{"formula": "Nb₃Sb", "sg": "Pm-3n", "case": "at 2 GPa", "xc": "rSCAN", "density of states within about 0.2 eV of the Fermi energy [states/eV per atom]": 0.487}
{"formula": "Ag3Rh", "sg": "P63/mmc", "xc": "OFR2", "remark": "doubtful: the average over energy may be far from the value at the Fermi level itself, and can even change the other way", "density of states within about 0.2 eV of the Fermi energy [states/eV per atom]": 0.851}
{"formula": "fcc Pd", "xc": "AM05", "density of states within about 0.2 eV of the Fermi energy [states/eV per atom]": 2.288, "average electron speed at the Fermi level [10⁵ m/s]": 2.864}
{"formula": "TaAl₈", "sg": "I4/mmm", "xc": "LDA", "density of states within about 0.2 eV of the Fermi energy [states/eV per atom]": 0.565}
{"formula": "Re₅Ag₃", "sg": "Cmm2", "case": "on the lattice of Nb5Ag3", "xc": "rMS-RPBEl", "density of states within about 0.2 eV of the Fermi energy [states/eV per atom]": 1.009}
{"formula": "ThSi2-type YSi2", "sg": "I41/amd", "case": "+1% biaxial strain in the (110) plane", "xc": "r2SCAN+rVV10", "density of states within about 0.2 eV of the Fermi energy [states/eV per atom]": 0.400}
{"formula": "Sc₃Rh₂Ag₃", "sg": "P-62m", "xc": "PBEsol", "density of states within about 0.2 eV of the Fermi energy [states/eV per atom]": 0.567}
{"formula": "Sc3Pd2Ru", "sg": "P4/mmm", "xc": "r2SCAN+rVV10", "density of states within about 0.2 eV of the Fermi energy [states/eV per atom]": 0.518}
{"formula": "CoPd₂Zn", "sg": "P4mm", "xc": "LDA", "density of states within about 0.2 eV of the Fermi energy [states/eV per atom]": 0.853, "average electron speed at the Fermi level [10⁵ m/s]": 3.006, "spin polarisation of the electronic states near the Fermi level [%]": -57.34, "maximum site-projected spin moment [μ_B]": 1.497, "MAE (positive for easy axis) [meV per atom]": 0.093, "volumetric magnetocrystalline anisotropy K_mc (positive for easy axis, negative for easy plane) [MJ/m³]": 1.174}
{"formula": "ordered Hf₀.₈Ti₀.₂C", "case": "(100) surface slab, about 7 Å thick ({310} on the underlying cubic axes), with Ge for the outermost C", "xc": "r2SCAN", "density of states within about 0.2 eV of the Fermi energy [states/eV per atom]": 0.352}
{"formula": "VO", "case": "(11-20) surface slab, about 9 Å thick, with Se for the outermost O", "xc": "PBEsol", "density of states within about 0.2 eV of the Fermi energy [states/eV per atom]": 0.764, "spin polarisation of the electronic states near the Fermi level [%]": 0.14, "maximum site-projected spin moment [μ_B]": 0.216}
{"formula": "Cu₃Co", "sg": "Pmmm", "xc": "PBEsol+SOC", "density of states within about 0.2 eV of the Fermi energy [states/eV per atom]": 0.831, "maximum site-projected spin moment [μ_B]": 1.442, "maximum absolute site-resolved orbital moment m_orb [μ_B]": 0.089}
{"formula": "Au₃In", "sg": "Pm-3m", "xc": "SG4", "density of states within about 0.2 eV of the Fermi energy [states/eV per atom]": 0.312, "average electron speed at the Fermi level [10⁵ m/s]": 11.70}
{"formula": "TiWPtAl₅", "sg": "Pmm2", "xc": "AM05", "density of states within about 0.2 eV of the Fermi energy [states/eV per atom]": 0.555}
{"formula": "YTi₂InC", "sg": "P4/mmm", "xc": "SOGGA", "density of states within about 0.2 eV of the Fermi energy [states/eV per atom]": 0.796, "shear modulus (VRH average) [GPa]": 88.37, "aggregate Young's modulus Y (VRH) [GPa]": 214.9, "C11 [GPa]": 269.5, "C12 [GPa]": 85.84, "C13 [GPa]": 39.52}
{"formula": "CaCu₂Al", "sg": "R-3m", "xc": "WC", "density of states within about 0.2 eV of the Fermi energy [states/eV per atom]": 0.452, "average electron speed at the Fermi level [10⁵ m/s]": 7.239}